KZn₄SbO₇ in P6₃mc
functional: DFT (r2SCAN)
rms displacement along one axis at 298 K (K): 0.128 Å
rms displacement along one axis at 298 K (Zn): 0.083 Å
rms displacement along one axis at 298 K (Sb): 0.060 Å
rms displacement along one axis at 298 K (O): 0.094 Å

K₂Pb(OH)₆ in R-3
functional: DFT (r2SCAN)
rms displacement along one axis at 298 K (K): 0.143 Å
rms displacement along one axis at 298 K (Pb): 0.102 Å
rms displacement along one axis at 298 K (O): 0.131 Å
rms displacement along one axis at 298 K (H): 0.168 Å